Task: estimate the DFT (r2SCAN) result for hexagonal Zr₂Ni₃Si (P6₃/mmc).
Answer: magnetic moment per formula unit 0.00 μB